{"formula": "tetragonal In3Sc4CaBa2O2", "sg": "I4/mmm", "xc": "r²SCAN", "volume of the conventional unit cell (24 atoms) [Å³]": 584.9}
{"formula": "Ir2PdIn3", "sg": "P4/mmm", "xc": "HSE06", "volume of the conventional unit cell [Å³]": 101.4, "number of formula units Z": 1}
{"formula": "trigonal Al4In2As3P3", "sg": "P3m1", "xc": "r²SCAN", "unit-cell volume (Z = 1) [Å³]": 280.2}
{"formula": "monoclinic Al2Pd8Nb", "sg": "C2/m", "xc": "r²SCAN", "volume of the unit cell [Å³]": 326.5, "number of atoms in the cell": 22}
{"formula": "ScF3", "sg": "Pm-3m", "xc": "revPBE+D3", "cell volume V (4 atoms) [Å³]": 67.32}
{"formula": "cubic NiSc", "sg": "Pm-3m", "xc": "r²SCAN", "volume of the conventional unit cell (2 atoms) [Å³]": 31.14, "volume per atom [Å³]": 15.57}
{"formula": "LuY2BiO6", "sg": "R3", "xc": "HSE06", "unit-cell volume (hexagonal axes, 30 atoms) [Å³]": 441.9, "volume per atom [Å³]": 14.73}
{"formula": "Sc6N3SO2", "sg": "C2/m", "xc": "MACE-MPA-0 (machine-learned potential)", "volume of the unit cell [Å³]": 293.1, "number of atoms in the cell": 24}
{"formula": "MgZnSi2P4", "sg": "I-4", "xc": "r²SCAN", "cell volume [Å³]": 318.6, "number of formula units Z": 2, "volume per atom [Å³]": 19.91}
{"formula": "tetragonal W2CrCN2", "sg": "I4/mmm", "xc": "r²SCAN", "cell volume (12 atoms) [Å³]": 118.0}
{"formula": "rhombohedral B5NP2As2", "sg": "R3m", "xc": "PBE", "volume of the unit cell (hexagonal axes, 30 atoms) [Å³]": 346.0, "volume per atom [Å³]": 11.53}
{"formula": "monoclinic Ga2AgCuV4", "sg": "Pm", "xc": "PET-OMat-S (machine-learned potential)", "unit-cell volume (8 atoms) [Å³]": 114.6}
{"formula": "tetragonal Fe6H", "sg": "P4/nmm", "xc": "r²SCAN", "volume of the unit cell (14 atoms) [Å³]": 145.2}
{"formula": "rhombohedral NiGeO3", "sg": "R-3", "xc": "r²SCAN", "conventional cell volume (hexagonal axes) [Å³]": 288.6, "number of atoms in the cell": 30, "volume per atom [Å³]": 9.620}
{"formula": "orthorhombic Pr2NCl3", "sg": "Ibam", "xc": "PBE", "unit cell volume (24 atoms) [Å³]": 594.0}
{"formula": "tetragonal AgRbO", "sg": "I4/mmm", "xc": "PBE", "unit cell volume [Å³]": 614.4, "number of atoms in the cell": 24, "volume per atom [Å³]": 25.60}
{"formula": "Ga2Al4N5P", "sg": "P3m1", "xc": "PBEsol", "unit cell volume (12 atoms) [Å³]": 144.5}
{"formula": "La2AgC", "sg": "R-3m", "xc": "HISS", "conventional cell volume (hexagonal axes, Z = 3) [Å³]": 304.8}
{"formula": "Mg5P2Te2", "sg": "Pbam", "xc": "r2SCAN+rVV10", "cell volume V [Å³]": 449.1, "number of atoms in the cell": 18}
{"formula": "tetragonal AlScSi2", "sg": "I-4m2", "xc": "r²SCAN", "volume of the unit cell (8 atoms) [Å³]": 125.8, "volume per atom [Å³]": 15.72}
{"formula": "tetragonal GaMgN", "sg": "P4/nmm", "xc": "SevenNet-l3i5 (machine-learned potential)", "unit-cell volume (Z = 2) [Å³]": 79.46}
{"formula": "monoclinic GaNb10Ge", "sg": "C2/m", "xc": "vdW-DF2", "unit-cell volume [Å³]": 449.7, "number of atoms in the cell": 24}
{"formula": "monoclinic Ag2Ca3Sr2", "sg": "C2/m", "xc": "r²SCAN", "unit-cell volume (Z = 2) [Å³]": 509.0}
{"formula": "monoclinic AlGaBiInSb4", "sg": "C2", "xc": "r²SCAN", "unit cell volume (Z = 2) [Å³]": 546.7, "volume per atom [Å³]": 34.17}
{"formula": "tetragonal AlIr4Mg2Si3", "sg": "P-4m2", "xc": "r²SCAN", "unit cell volume (Z = 1) [Å³]": 159.2, "volume per atom [Å³]": 15.92}
{"formula": "tetragonal Ga4Ir5Mg", "sg": "P4/mmm", "xc": "r²SCAN", "volume of the conventional unit cell (10 atoms) [Å³]": 139.7}
{"formula": "triclinic Cu2AgCo9", "sg": "P-1", "xc": "MACE-MPA-0 (machine-learned potential)", "volume of the unit cell [Å³]": 281.2, "number of atoms in the cell": 24}
{"formula": "orthorhombic Cu7Pd", "sg": "Pmm2", "xc": "PBEsol", "volume of the unit cell [Å³]": 95.52, "number of formula units Z": 1}
{"formula": "tetragonal Ti2SnCaO6", "sg": "P4mm", "xc": "r2SCAN+rVV10", "unit cell volume (Z = 1) [Å³]": 123.3}
{"formula": "tetragonal TlCsF4", "sg": "I41/a", "xc": "r²SCAN", "volume of the conventional unit cell [Å³]": 484.1, "number of atoms in the cell": 24, "volume per atom [Å³]": 20.17}
{"formula": "trigonal PbLa2I2", "sg": "P-3m1", "xc": "r2SCAN+D3(BJ)", "cell volume V [Å³]": 204.2, "number of atoms in the cell": 5}
{"formula": "hexagonal Rh2Te3O9", "sg": "P63/m", "xc": "r²SCAN", "unit cell volume [Å³]": 432.6, "number of formula units Z": 2}